Os1 Si1 Zr1 (space group P-62m)
functional: SevenNet-l3i5 (machine-learned potential)
shear modulus (Hill average): 51.05 GPa
Young's modulus (Hill average): 141.5 GPa
elastic constant C11: 281.3 GPa
elastic constant C12: 166.9 GPa
elastic constant C13: 182.2 GPa
elastic constant C33: 243.5 GPa

V4O7F5 (space group P1)
functional: r²SCAN+U
formation energy: -2.6 eV per atom

Br1 Cl3 Pu1 Rb1 (space group C2/m)
functional: r²SCAN+rVV10
sizes of spin moments (with spin-orbit coupling, Pu): 4.53 μB
net spin moment (with spin-orbit coupling): 4.85 μB per formula unit

Cs2 Hg1 Rb2 Sb2 (space group R-3m)
functional: r²SCAN+rVV10
energy above hull: 5 meV/atom
cohesive energy: 1.93 eV/atom
density: 4.09 g/cm³
formation energy with spin-orbit coupling: -0.575 eV/atom

Ag2 S3 Sn1 Te1 Zn1 (space group Cm)
functional: r²SCAN+rVV10
gap slope with pressure: 32.9 meV/GPa
calculated gap slope with log volume: -1.90 eV
calculated least direct gap slope with log volume: -1.91 eV
hydrostatic bulk modulus: 57.7 GPa

Fe2 Zn3 Zr3 (space group P-62m)
functional: DFT-r2SCAN
mean Bader basin volume (Zr): 15.3 Å³
mean Bader basin volume (Fe): 17.4 Å³
mean Bader basin volume (Zn): 18.7 Å³

VP on 4H-SiC(000-1)
functional: r²SCAN with HSE06 band edges
remark: this method failed its lab check
electron barrier: 0.98 eV
hole barrier: 2.16 eV

HgB4O7 (space group Pmn21), at 600 K
functional: DFT-r2SCAN
lattice thermal conductivity within one 100 nm grain (a): 3.1 W/(m K)
lattice thermal conductivity within one 100 nm grain (b): 4.8 W/(m K)
lattice thermal conductivity within one 100 nm grain (c): 4.7 W/(m K)

ErMo(CN)8·4H2O (space group P4/nmm)
functional: r²SCAN+rVV10
mean Bader charge (Er): 2.34 e
mean Bader charge (Mo): 2.06 e
mean Bader charge (C): 0.84 e
mean Bader charge (O): -1.26 e
mean Bader charge (N): -1.39 e
mean Bader charge (H): 0.64 e

Co1 Fe3 Nb1 Zr1 (space group R3m)
functional: DFT-r2SCAN
remark: doubtful
magnetic moment: 0.0 μB per atom

Te1 Zr5 (space group C2/m)
functional: DFT-r2SCAN
shear modulus: 28.9 GPa
Young's modulus: 78.9 GPa
Poisson ratio: 0.36
density: 7.06 g/cm³
hydrostatic bulk modulus: 95.9 GPa
universal anisotropy index: 5.5

Fm-3m ScB12(100) on Pna21 ZnGeN2(010)
functional: r²SCAN+rVV10
shortest distance across: 1.47 Å
interface dipole: 0.56 eV

Ag1 Br5 Cs1 Y1 (space group C2/c)
functional: r²SCAN+rVV10
electrons per atom (filled shells, Cs 5p): 6.0
band centre from the valence band top (filled shells, Cs 5p): -6.96 eV
electrons per atom (filled shells, Ag 4d): 9.9
band centre from the valence band top (filled shells, Ag 4d): -1.90 eV
electrons per atom (filled shells, Y 4d): 1.7
electrons per atom (filled shells, Br 4p): 5.5

Au3 Pt4 Sn1 (space group I4/mmm)
functional: r²SCAN+rVV10
formation energy: -0.1 eV per atom

Cs2 S1 Sb2 Se1 Te2 (space group P1)
functional: TPSS
remark: doubtful: it includes the strain energy of another functional's geometry
formation energy: -0.6 eV per atom

Au2 Cu1 Sn1 (space group Fm-3m), at 4 GPa
functional: DFT-r2SCAN
volume: 17 Å³ per atom